## Pb5Se6 (C2/m)
r²SCAN results
volume: 30.1 Å³/atom

## KCrS2O8 (P-3)
r²SCAN+U results
mean spins with what they induce (Cr): 3 μB

## In3S (R-3m)
r²SCAN+rVV10, from the optical spectrum results
plasma energy of the free electrons: 5.84 eV

## schiavinatoite (NbBO4), for T = 600 K
r²SCAN results
lattice thermal conductivity within one 100 nm grain (a): 9.9 W/(m K)
lattice thermal conductivity within one 100 nm grain (b): 9.9 W/(m K)
lattice thermal conductivity within one 100 nm grain (c): 12 W/(m K)

## B4AsBi3 (I-42m)
GGA-PBEsol results
electron effective mass: 0.29 m_e

## Mo2WNb3 (Cmmm), neutral vacancy on the Nb sublattice (VNb) (next to 4 Nb and 4 W), 24 atoms/cell
HSE results
density of states within about 0.4 eV of the Fermi level: 0.660 states/eV per atom

## Rb4SiCN4 (C2/m)
GGA-PBEsol results
lowest optical phonon at the zone centre (negative if imaginary): 47.88 cm⁻¹

## ZnY2S4 (Pnma), for T = 300 K
r²SCAN results
frequency below which heat is carried in 100 nm grains (50%): 52 cm-1
frequency below which heat is carried in 100 nm grains (90%): 148 cm-1

## In9MgLa2 (P4/mmm)
r²SCAN results
interband ε2 (0.5 eV): 103
interband ε2 (0.75 eV): 86
interband ε2 (1 eV): 67
interband ε2 (1.25 eV): 64
interband ε2 (1.5 eV): 47
interband ε2 (2 eV): 22

## BiIn2S4 (P4/nnc), (110) surface, ending in half a plane of Bi over S
r²SCAN+rVV10 results
outer atoms move out from slab middle (Bi): -0.36 Å

## TaRu(101) (P4/mmm)/SiC(110) (F-43m) junction
r²SCAN+rVV10 results
remark: this method failed a lab check: work of separation
work of separation: 5.15 J/m²

## Au3ZnTa4Zr4 (I4mm)
GGA-PBEsol results
remark: without LO-TO splitting
highest zone-center phonon: 204 cm-1

## BiGa4As3 (Amm2), free carriers (electrons)
r²SCAN with spin–orbit coupling results
remark: The undoped crystal's own electrons and holes change the coefficient by 10 μV/K or more up to 10¹⁹ per cm³ at 300 K, up to 10¹⁹ at 600 K and up to 10²⁰ at 900 K, and the second set's often at heavier doping and lower temperature too. Those values hang on the overlap, and on giving electrons and holes the same relaxation time. r2SCAN can close a real gap. HSE06 gives these bands a gap of 0.04 eV
highest power factor over relaxation time (300 K): 8.2 ×10¹⁰ W/(m K² s)
highest power factor over relaxation time (600 K): 27 ×10¹⁰ W/(m K² s)
highest power factor over relaxation time (900 K): 50 ×10¹⁰ W/(m K² s)

## anatase TiO2 (I41/amd), interstitial Cl
DD-RSH-CAM results
emission width at 300 K (hole capture at charge -1): 0.77 eV

## Ir5Pd (Cmmm)
SevenNet-l3i5 (machine-learned potential) results
volume: 14.7 Å³/atom

## In3Gd2La (P4/mmm)
r²SCAN results
remark: without LO-TO splitting
highest zone-center phonon: 124 cm-1

## W2CoIr (Pmma), -2.25% biaxial strain in the (010) plane
GGA-PBEsol results
density of states within about 0.4 eV of the Fermi level: 0.750 states/eV per atom
energy relative to the unstrained cell: 29.78 meV/atom
mean in-plane stress, positive in tension: -15.38 GPa

## I4/mmm WSi2(110) on R3m InSe(0001)
r²SCAN+rVV10 results
remark: this method failed a lab check: work of separation
work of separation: 0.653 J/m²

## HfCrCuSe4 (Imma)
r²SCAN results
shear modulus: 32.8 GPa
Young's modulus: 86.2 GPa
Poisson ratio: 0.31
density: 6.66 g/cm³
hydrostatic bulk modulus: 76.6 GPa
universal anisotropy index: 0.25

## R-3m SnSb2Te4(0001) on Pnma Ca2Ge(100)
r²SCAN+rVV10 with HSE06 band edges results
valence offset (film less substrate): -0.24 eV
conduction offset (film less substrate): -0.71 eV

## Pt6MnY (P4/mmm)
r²SCAN results
mean Bader charge (Y): 1.80 e
mean Bader charge (Mn): 1.12 e
mean Bader charge (Pt): -0.49 e

## 2H-MoS2, defect pair of a vacancy on the Mo sublattice and a W-on-Mo substitution (VMo–WMo)
r²SCAN results
binding energy (positive if they attract) (W_Mo(0) + v_Mo(0) → W_Mo–v_Mo(0)): 0.08 eV
binding energy (positive if they attract) (W_Mo(0) + v_Mo(-1) → W_Mo–v_Mo(-1)): 0.10 eV
binding energy (positive if they attract) (W_Mo(0) + v_Mo(-2) → W_Mo–v_Mo(-2)): 0.07 eV

## Au4Cu2Sr (I4/mmm)
r²SCAN results
interband ε2 (0.5 eV): 22
interband ε2 (0.75 eV): 26
interband ε2 (1 eV): 39
interband ε2 (1.25 eV): 31
interband ε2 (1.5 eV): 33
interband ε2 (2 eV): 12

## Rb2NpI2Br4 (I4/mmm)
r²SCAN+U results
nearest neighbours (Np–Br): 2.75 Å
nearest neighbours (Np–I): 3.02 Å
nearest neighbours (Rb–I): 3.94 Å